{"formula": "Zr2FePdSb2", "sg": "I-42d", "xc": "r2SCAN + SOC", "remark": "The undoped crystal's own electrons and holes change the coefficient by 10 μV/K or more up to 10¹⁸ per cm³ at 600 K and up to 10¹⁹ at 900 K, and the second set's often at heavier doping and lower temperature too. Those values, of which some even have their sign reversed, hang on the gap, and on giving electrons and holes the same relaxation time. HSE06 gives these bands a gap of 1.12 eV", "undoped Seebeck coefficient with scattering by density of states (600 K) [μV/K]": -605, "undoped Seebeck coefficient with scattering by density of states (900 K) [μV/K]": -404}
{"formula": "wurtzite GeSi", "xc": "r2SCAN + SOC", "remark": "The undoped crystal's own electrons and holes change the coefficient by 10 μV/K or more up to 10¹⁸ per cm³ at 600 K and up to 10¹⁹ at 900 K, and the second set's often at heavier doping and lower temperature too. Those values, of which some even have their sign reversed, hang on the gap, and on giving electrons and holes the same relaxation time. r2SCAN usually makes a gap too narrow. HSE06 gives these bands a gap of 0.91 eV", "undoped Seebeck coefficient with scattering by density of states (300 K) [μV/K]": 875, "undoped Seebeck coefficient with scattering by density of states (600 K) [μV/K]": 417, "undoped Seebeck coefficient with scattering by density of states (900 K) [μV/K]": 266}